Computed values

* HfTiAs2 (P-3m1): r²SCAN energy above hull 22 meV/atom, cohesive energy 5.28 eV/atom, states at Fermi level 0.64 per eV per atom, unenhanced Sommerfeld coefficient 6.08 mJ/(mol K²), density 8.24 g/cm³, formation energy with spin-orbit coupling -1.084 eV/atom
* YCr₂SiC (Cmcm, No. 63): r²SCAN energy above hull 1 meV/atom, cohesive energy 5.10 eV/atom, states at Fermi level 0.41 per eV per atom, unenhanced Sommerfeld coefficient 4.85 mJ/(mol K²), density 5.21 g/cm³
* Ag₄Au₅Ge (P4/mmm, No. 123): r²SCAN energy above hull 63 meV/atom, cohesive energy 3.25 eV/atom, states at Fermi level 0.27 per eV per atom, unenhanced Sommerfeld coefficient 6.3 mJ/(mol K²), density 14.11 g/cm³, formation energy with spin-orbit coupling 0.001 eV/atom
* Ni₄Pt₂O₉ (P3̄c1, No. 165): r2SCAN+U energy above hull 33 meV/atom, states at Fermi level 0.23 per eV per atom, unenhanced Sommerfeld coefficient 8.2 mJ/(mol K²), density 8.44 g/cm³, formation energy with spin-orbit coupling -0.935 eV/atom